Calculated properties

1. Ba6Rh5O16 (Cmce): r²SCAN mean Bader charge (Ba) 1.62 e, mean Bader charge (Rh) 1.51 e, mean Bader charge (O) -1.08 e
2. SrGeRuO6 (P-31c): r²SCAN mean Bader charge (Sr) 1.72 e, mean Bader charge (Ge) 2.52 e, mean Bader charge (Ru) 2.26 e, mean Bader charge (O) -1.08 e